Computed values

We ran r2SCAN on aluminum silicon boron oxide glass (Si/(Al+Si+B) = 0.12, B/(Al+Si+B) = 0.09) (remark: a learned potential made the glass) and found that its dielectric constant κ (static) is 8.010. When MnFePt2 (space group P4/mmm, no. 123) is calculated with r2SCAN, the manganese 3d occupation number per atom is 5.5, the centroid of the occupied Mn 3d PDOS (EF = 0) is -3.27 eV, the iron 3d occupation number per atom is 6.5, the centroid of the occupied Fe 3d PDOS (EF = 0) is -3.44 eV, the platinum 5d occupation number per atom is 9.1 and the centroid of the occupied Pt 5d PDOS (EF = 0) is -3.76 eV. We ran HSE06+SOC on holes in YScO3 (space group Ibca) and found that its thermoelectric power at 900 K and a carrier density of 1e+18 cm⁻³ is 818 μV K⁻¹, its thermoelectric power at 900 K and a carrier density of 1e+19 cm⁻³ is 620 μV K⁻¹, its thermoelectric power at 900 K and a carrier density of 1e+20 cm⁻³ is 421 μV K⁻¹ and its thermoelectric power at 900 K and a carrier density of 1e+21 cm⁻³ is 224 μV K⁻¹. When La3PS2 (space group P-3m1, no. 164) is calculated with r²SCAN+rVV10, the plasma frequency is 4.39 eV, the rms band velocity at the Fermi level is 6.81 ×10⁵ m/s, the electrical resistivity times electron MFP is 18.2 ×10⁻¹⁶ Ω m², the minimum plasma frequency is 4.35 eV, the largest principal value of ωp is 4.47 eV and the product of bulk resistivity and mean free path (ρ0λ) along the optimal axis is 18.2 ×10⁻¹⁶ Ω m². We ran PET-OMat-S (machine-learned potential) on WNi5Al4 (space group P4/mmm, no. 123) and found that its G_VRH is 72.78 GPa, its E_Hill is 192.0 GPa, its elastic stiffness c11 is 233.9 GPa, its elastic stiffness c12 is 147.5 GPa, its elastic stiffness c13 is 158.0 GPa and its elastic stiffness c33 is 201.8 GPa. When CsBaBi (space group Pnma, no. 62) is calculated with r²SCAN+rVV10, the total magnetic moment per atom is 0.00 μ_B/atom. We ran r²SCAN and HSE06 on Ba3CuPtO6 (space group C2/c, no. 15) and found that its highest infrared-active longitudinal optical mode frequency is 599 cm⁻¹. When Rb2NaAsCl6 (space group I4/m, no. 87) is calculated with r²SCAN+rVV10, the Vzz(Rb) is -1.87 ×10²¹ V/m², the η of the EFG at Rb is 0.00, the unsigned quadrupole coupling constant (QCC) of Rb is 6.05 MHz, the highest nuclear quadrupole resonance frequency of rubidium is 3.02 MHz, the Vzz(Na) is 0.26 ×10²¹ V/m² and the η of the EFG at Na is 0.00. When Sn3Si7 (space group I-4m2) (at 1 GPa) is calculated with HISS (remark: doubtful), the theoretical Eg^dir is 0.240 eV. When a TaN (11-20) [P-6m2]/TiSi (110) [Pnma] junction, fit 2 is calculated with r²SCAN+rVV10, the ideal work of separation (W_sep) is 3.30 J/m2, the minimum interfacial distance is 1.82 Å and the work function difference (TaN minus TiSi) is 0.290 eV. We ran r²SCAN+rVV10 with HSE06 band edges on the N_Se defect in BaB2Se4 (space group Cccm, no. 66) (crystallographic site 8l, atomic coordinates 0.25, 0.89, 0) and found that its number of unpaired electrons in the +1 charge state is 0.00, its number of unpaired electrons in the 0 charge state is 1 and its number of unpaired electrons in the -1 charge state is 0.00. When Sr5Cr3F19 (space group P1, no. 1) is calculated with r2SCAN, the shear elastic modulus is 23 GPa and the Young's modulus E is 60 GPa. We ran DD-RSH-CAM on the Li_B defect in h-boron nitride and found that its (0/−) level relative to the valence band maximum is 3.20 eV and its (0/−) level's depth below the conduction band minimum is 3.54 eV. We ran r²SCAN+rVV10 on RbAgAl2Br8 (space group P-3, no. 147) and found that its VB1–VB2 splitting is 0.00 eV. We ran r2SCAN on Mg2Rh2IrZn5 (space group P4/mbm, no. 127) and found that its worst-axis ρ0λ is 23.8 ×10⁻¹⁶ Ω m². When C6H21Cl3N2 (space group P2_1, no. 4) is calculated with HSE06, the theoretical minimum vertical gap between the valence and conduction bands is 7.05 eV and the theoretical Eg (with SOC) is 6.99 eV. We ran r2SCAN on FeCo14Ge (space group P4/mmm, no. 123) and found that its shortest Co–Co distance is 2.46 Å, its Co–Ge nearest-neighbor distance is 2.49 Å and its Fe–Co nearest-neighbor distance is 2.49 Å. We ran PBEsol+D3(BJ) on SbNS2F6 (space group C2/m, no. 12) and found that its cell volume per atom is 15.4 Å3/atom. We ran r2SCAN on Y5Ag2In (space group I4/mcm, no. 140) and found that its yttrium 4d occupation number per atom is 2.0, its centroid of the occupied Y 4d PDOS (EF = 0) is -1.33 eV, its silver 4d occupation number per atom is 9.7, its centroid of the occupied Ag 4d PDOS (EF = 0) is -5.37 eV, its indium 5s occupation number per atom is 1.2 and its centroid of the occupied In 5s PDOS (EF = 0) is -5.60 eV. We ran r2SCAN on RuSi (space group P21/c) and found that its bulk modulus B0 is 212 GPa. We ran HSE06 on chromous phosphate (Cr3(PO4)2) (space group P2_1/c, no. 14) and found that its magnitude of the largest Cr magnetic moment within atomic spheres is 3.17 μB. When the Na_Ta defect in Na2Ta4O11 (space group R-3c, no. 167) (at (0, 0, 0) on the 6b Wyckoff position) is calculated with DD-RSH-CAM, the (0/−) level relative to the valence band maximum is 2.36 eV, the (0/−) level's depth below the conduction band minimum is 3.84 eV, the (−/4−) level relative to the valence band maximum is 2.68 eV and the (−/4−) level's depth below the conduction band minimum is 3.52 eV. We ran HSE06+D3 on Zn4OTe2S (space group I-4, no. 82) and found that its theoretical minimum vertical gap between the valence and conduction bands is 1.77 eV, its theoretical Eg (with SOC) is 1.67 eV, its density is 5.74 g/cm³ and its decomposition energy ΔEd (compound minus competing phases) is 108 meV/atom. When Ni4Zn9 (space group I-43m, no. 217) is calculated with r2SCAN, the Ni–Zn nearest-neighbor distance is 2.47 Å.